We ran r²SCAN on Al4Fe4Sr4Li8As11P [No. 35] and found that its conventional cell volume (64 atoms) is 1240 Å³ and its volume per atom is 19.38 Å³.
When In6PAs4Sb [No. 156] is calculated with WC, the conventional cell volume is 343.0 Å³ and the number of formula units Z is 1.
We ran r²SCAN on YIn2Si2 [No. 139] and found that its unit-cell volume (Z = 2) is 226.3 Å³ and its volume per atom is 22.63 Å³.
We ran MACE-MPA-0 (machine-learned potential) on Ir4Fe4Cr [No. 139] and found that its unit cell volume (Z = 2) is 237.0 Å³.
We ran optB88-vdW on Cd2GeSiN4 [I-4] and found that its conventional cell volume is 206.4 Å³ and its number of atoms in the cell is 16.
When cubic ZrBaO3 is calculated with revPBE+D3, the unit cell volume is 74.40 Å³ and the number of atoms in the cell is 5.
We ran r²SCAN on ScMn3Si [P4/nmm] and found that its unit cell volume (Z = 2) is 157.5 Å³.
We ran PET-MAD-S 1.6 (machine-learned potential) on CdFrI3 [No. 12] and found that its volume of the conventional unit cell (20 atoms) is 964.9 Å³.
When CeTl2Cl6 [No. 14] is calculated with r2SCAN+rVV10, the unit cell volume (Z = 2) is 535.3 Å³ and the volume per atom is 29.74 Å³.
We ran r²SCAN on AuNbS3 [Cmcm] and found that its volume of the unit cell is 373.6 Å³ and its number of formula units Z is 4.
When AlFe2Sb [No. 187] is calculated with r2SCAN+rVV10, the cell volume is 197.9 Å³, the number of formula units Z is 3 and the volume per atom is 16.49 Å³.
When GdMg6Ca [No. 187] is calculated with PET-OMat-S (machine-learned potential), the unit cell volume is 209.5 Å³, the number of formula units Z is 1 and the volume per atom is 26.19 Å³.